{"compound": "SbBO2F2", "space_group": "Cc", "method": "r2SCAN+D4", "unit-cell volume (24 atoms) [Å³]": 291.8}